DFT results

When Im-3m V(100) on top of P213 CoSi(100) is calculated with r2SCAN+rVV10, the interface separation energy is 4.80 J m⁻², the shortest nearest-neighbour distance across the interface is 2.37 Å and the CPD is -0.853 eV.
When Fm-3m Li2O(111) on top of F-43m CdSe(111)A is calculated with r2SCAN+rVV10, the interface separation energy is 0.506 J m⁻², the shortest nearest-neighbour distance across the interface is 2.41 Å and the interface dipole potential is -1.67 eV.